Compound, Space group, Functional, Result
Ag3PdZn6, #11, DFT (r2SCAN), average Bader charge of Pd -0.63 e; average Bader charge of Ag -0.27 e; average Bader charge of Zn 0.24 e
Ga3Pt5, #65, DFT (r2SCAN), average Bader charge of Pt -0.55 e; average Bader charge of Ga 0.92 e
SSbY, #129, DFT (r2SCAN), average Bader charge of Y 1.93 e; average Bader charge of Sb -0.52 e; average Bader charge of S -1.42 e
CdCu4Er, #216, DFT (r2SCAN), average Bader charge of Er 1.57 e; average Bader charge of Cu -0.36 e; average Bader charge of Cd -0.11 e
TaFe5Pt6, Cmmm, DFT (r2SCAN), average Bader charge of Ta 1.64 e; average Bader charge of Fe 0.69 e; average Bader charge of Pt -0.85 e
Sr2Bi2S5, P-3m1, r2SCAN+rVV10, average Bader charge of Sr 1.51 e; average Bader charge of Bi 1.35 e; average Bader charge of S -1.14 e
OZnZr6, #2, DFT (r2SCAN), average Bader charge of Zr 0.49 e; average Bader charge of Zn -1.47 e; average Bader charge of O -1.49 e
ordered CuGa0.5Al0.5Te2, #121, r2SCAN+rVV10, average Bader charge of Cu 0.20 e; average Bader charge of Ga 0.69 e; average Bader charge of Al 1.96 e; average Bader charge of Te -0.76 e
Hf4MnPd15, #123, DFT (r2SCAN), average Bader charge of Hf 1.84 e; average Bader charge of Mn 0.93 e; average Bader charge of Pd -0.55 e
ordered MgIn0.5Al0.5, #166, DFT (r2SCAN), average Bader charge of Mg 1.41 e; average Bader charge of In -1.26 e; average Bader charge of Al -1.55 e
PaSnN, P4/nmm, DFT (r2SCAN), average Bader charge of Pa 2.18 e; average Bader charge of Sn -0.57 e; average Bader charge of N -1.61 e
PdY4, #122, DFT (r2SCAN), average Bader charge of Y 0.75 e; average Bader charge of Pd -2.87 e